P42/mnm MoO2(100) on P21/c Ca3WO6(10-1) | r2SCAN+rVV10 with HSE06 band edges (remark: this method failed a lab check: a barrier's change between two metals on one substrate) | φ_Bn 0.896 eV | φ_Bp 3.72 eV
P63/mcm Sc5Si3(10-10) on Imma NiFe2O4(100) [spinel (110)] | r2SCAN+rVV10 with HSE06 band edges (remark: this method failed a lab check: a barrier's change between two metals on one substrate) | φ_Bn 0.864 eV | φ_Bp 1.65 eV
B2 ErMg (100)/cubic BaZrO3 (100) | r2SCAN+rVV10 with HSE06 band edges (remark: this method failed a lab check: a barrier's change between two metals on one substrate; 4f levels left out) | φ_Bn 0.271 eV | φ_Bp 4.41 eV
CuAu(101) on SnO2(100) (rutile structure) | r2SCAN+rVV10 with HSE06 band edges | φ_Bn -0.25 eV
LaSn3 on ZnO(10-10) | r2SCAN with HSE06 band edges (remark: this method failed its lab check) | φ_Bn -0.21 eV | φ_Bp 2.71 eV
LaSn3/Si (100) metal-semiconductor junction | r2SCAN with HSE06 band edges (remark: this method failed its lab check) | φ_Bn 0.24 eV | φ_Bp 0.88 eV
Ta2O5 (111) covered by Ta (110) | r2SCAN+rVV10 with HSE06 band edges | φ_Bn 0.485 eV; vs lab value: Ta on Ta2O5: Schottky barrier for electrons 1.5 eV (passive or anodic film on its parent metal, in electrolyte, internal photoemission)
BaF2 (110) covered by Ir (111) | r2SCAN+rVV10 with HSE06 band edges | φ_Bn 4.35 eV
TiPt8/ZnO (000-1) metal-semiconductor junction | r2SCAN with HSE06 band edges (remark: this method failed its lab check) | φ_Bn 0.62 eV | φ_Bp 1.88 eV
1L-InSe/RuO2 (110) interface | r2SCAN+rVV10 with HSE06 band edges (remark: this method failed a lab check: a barrier's change between two contacts, against spectra) | φ_Bn 1.141 eV | φ_Bp 1.271 eV
BaO-terminated BaSnO3 (001) covered by Cu3Au (111) | r2SCAN+rVV10 with HSE06 band edges | φ_Bn 0.12 eV
ZrGa on Ge(110) | r2SCAN with HSE06 band edges (remark: this method failed its lab check) | φ_Bn 0.59 eV | φ_Bp 0.07 eV